DFT results

compound, symmetry, case, method, remark, E_vac − E_VBM [eV], measured
lead(II) oxide (PbO), -, "atomically thin sheet, in-plane strain: +1%, biaxial", LDA, -, 4.99, -
4H-tin disulfide, P6_3mc, "atomically thin sheet, 1 layer thick", HSE06@PBE, -, 7.32, "SnS2 (P-3m1): surface ionisation energy = 6.44 eV (single crystal, 300 K, slight surface contamination, possible band bending, XPS)"
zinc-blende CdSe, F-43m, "(110) surface, 17.2 Å film", HSE06@PBE, -, 6.21, "CdSe (phase not stated): surface ionisation energy = 6.62 eV (single crystal, (110) face, 1x1 surface)"
LaB2N3, P63/mcm, (0001) surface, r²SCAN+rVV10, -, 1.75, -
tetragonal Na6O5Pb, I4mm, "(100) slab, thickness t = 7.8 Å", PBE, -, 3.71, -
indium monosulfide (InS), -, atomically thin sheet, PBEsol, -, 6.41, -
BrGe2IP2Sn2, -, "atomically thin sheet, in-plane strain: -1.5%, biaxial", r2SCAN, doubtful, 5.20, -
rhombohedral BiSbSeTe2, R3m, "atomically thin sheet, 1 layer thick", PBE+D3(BJ), doubtful, 5.15, -
NaSi2N3, Cmc21, "(110) surface, 4.8 Å film", PBEsol, -, 4.25, -
BiSF, P21/m, (100) surface, r²SCAN+rVV10, -, 5.97, -
trigonal MgSe3Zn2, P3m1, "(11-20) slab, thickness t = 6.1 Å", LDA, -, 5.84, -
zinc-blende hafnium carbide, -, "(110) slab, thickness t = 14.3 Å", PBE, -, 3.15, -
orthorhombic ClSeY, Pmmn, (001) slab, r²SCAN+rVV10, -, 6.59, -
zinc-blende copper(I) chloride, -, "(110) slab, thickness t = 7.5 Å", LDA, -, 5.57, -
orthorhombic AsIn3PSb, Imm2, "(010) slab, thickness t = 8.9 Å", PBE+D3(BJ), -, 4.68, -
orthorhombic BrClIn2O2, Pmm2, "atomically thin sheet, number of layers: 2", LDA, doubtful, 7.38, -
cubic silver oxide, -, "(111) slab, thickness t = 10.9 Å", PBEsol, -, 5.03, -
PbSnTe2, -, "(110)-oriented film, ~10 Å slab cut parallel to {100} of the cubic parent structure, with Ge occupying the outermost Sn sites", PBE0@PBE, -, 5.03, -
trigonal CdPbSeTe, P3m1, "(11-20) slab, thickness t = 6.9 Å", HSEsol, -, 5.43, -
monoclinic Hf2SSe3, C2/m, "atomically thin sheet, number of layers: 2", HSE06@PBE, -, 6.06, -
rhombohedral indium monoselenide (InSe), R3m, "atomically thin sheet, number of layers: 2", HSE06+D3(BJ), -, 6.06, -
BiSbTe3, -, sheet, PBEsol, -, 5.14, -
hexagonal SeTeW, P6_3mc, "atomically thin sheet, 1 layer thick", LDA, doubtful, 4.71, -
ferroelectric orthorhombic zirconia, -, "(100) slab, thickness t = 10.5 Å", r²SCAN+rVV10, "doubtful: the cells may differ in a second way, such as a distortion that only some of them made, so their differences needn't come from the stated change", 7.64, -